## orthorhombic VNiP2 (No. 62)
r²SCAN results
net magnetization: 0.00 μB/atom

## L12 PtNi3, biaxial ε_∥ = +1.5%, (001) plane
r2SCAN+rVV10 results
net magnetization: 0.72 μB/atom
experiment: unstrained PtNi3 (Cu3Au type, Pm-3m): saturation moment per atom 0.415 μB (0 K, ordered state)

## defect pyrochlore RbFe2F6
r2SCAN+U results
net magnetization: 0.00 μB/atom

## trigonal CoVWN4 (No. 156)
r²SCAN results
remark: the magnetic order is undecided
net magnetization: 0.02 μB/atom

## TiNbMo2O6 (R3), on the lattice of TiVMo2O6
GGA-PBEsol results
net magnetization: 0.04 μB/atom

## hexagonal Nb2PS (No. 187)
r²SCAN results
net magnetization: 0.00 μB/atom

## cubic La12Ni6Ag (No. 204)
r²SCAN results
net magnetization: 0.00 μB/atom

## orthorhombic CuGeAsTe (No. 31)
r²SCAN results
net magnetization: 0.00 μB/atom

## MnTi5(PO4)6 (P1)
r2SCAN+U results
net magnetization: 0.00 μB/atom

## cubic GaTi4Se8 (No. 216)
r²SCAN results
net magnetization: 0.00 μB/atom

## monoclinic Cu2MnSnOSe3 (No. 8)
GGA-PBEsol results
net magnetization: 0.61 μB/atom

## famatinite (Cu3SbS4)
r2SCAN+rVV10 results
net magnetization: 0.00 μB/atom

## hexagonal Y2Co3Si (No. 194)
r²SCAN results
net magnetization: 0.59 μB/atom

## tetragonal ScTi4Pt5 (No. 123)
r²SCAN results
net magnetization: 0.00 μB/atom

## tetragonal Co6BSnPb (No. 129)
r²SCAN results
net magnetization: 0.81 μB/atom

## orthorhombic KNaTe (No. 62)
r²SCAN results
net magnetization: 0.00 μB/atom

## CuTiF6 (Fm-3m)
MS2 results
net magnetization: 0.12 μB/atom

## BaLaFeTaO6 (I-4), -2.4% uniaxial strain along [100]
DFT-LDA results
net magnetization: 0.40 μB/atom

## tetragonal MnPd2Ga (No. 139)
v2-sregTM results
net magnetization: 1.03 μB/atom

## rhombohedral Ca2MnNpO6 (No. 148)
r2SCAN+U results
net magnetization: 0.60 μB/atom

## rhombohedral RuCo3Cu (No. 160), (11-20) facet, film thickness 6.3 Å
r²SCAN results
net magnetization: 1.21 μB/atom

## FrPuO4 (P4/mmm)
r²SCAN results
net magnetization: 0.00 μB/atom

## Na4PaO5 (I4/m)
r²SCAN results
net magnetization: 0.10 μB/atom

## tetragonal CsTi2Ir8Sb2 (No. 123)
r²SCAN results
net magnetization: 0.00 μB/atom